First-principles data

LDA run on orthorhombic Co-Ni-Ag compound CoNi4Ag3 (Cmmm) (remark: doubtful: the cell and its end members may not have kept one structure) finished: mixing enthalpy with respect to Cmmm Ni5Ag3 and Cmmm Co5Ag3 = -8.515 meV per atom